DFT results

Compound; Space group; System; Functional; Remark; Result; measured
K; Im-3m; -; MS2; from a calculation that gave no moduli; "elastic stiffness constant C44 2.6 GPa; elastic stiffness constant C66 2.6 GPa"; C44 = 1.88 GPa (bcc, single crystal, 295 K, adiabatic)
Zr5Ga3; P6_3/mcm, No. 193; -; r2SCAN; -; V/N 20.4 Å3/atom; -
La5Sb3; P6_3/mcm, No. 193; Mössbauer signal from 121Sb nuclei; r2SCAN+rVV10; -; "chemical isomer shift of antimony with respect to InSb 1.27 mm/s; nuclear quadrupole coupling constant of antimony -2.35 mm/s; principal EFG component V_zz at the Sb site 5.36 ×10²¹ V/m²; EFG asymmetry parameter η at the Sb site 0.73"; -
GeNi3Si2; P4mm, No. 99; -; r2SCAN; -; "D(E) averaged from about 0.2 eV below to about 0.2 eV above E_F 0.545 states/eV per atom; ħω_p (directional average) 5.045 eV; in-plane Drude plasma frequency 5.243 eV; free-carrier plasma energy in the c direction 4.624 eV; direction-averaged resistivity scaling figure of merit (ρ_0λ) 9.652 10⁻¹⁶ Ω m²; basal-plane ρλ 8.838 10⁻¹⁶ Ω m²"; -